Simulation summary

Task: estimate the rev-vdW-DF2 result for Zr₃S₅Se in P3m1, trigonal.
Answer: cell volume V 203.6 Å³ and number of atoms in the cell 9

Task: estimate the PBEsol result for Sn₂Pb₂SSe₃ in R3m, rhombohedral.
Answer: cell volume V (hexagonal axes) 639.3 Å³ and number of formula units Z 3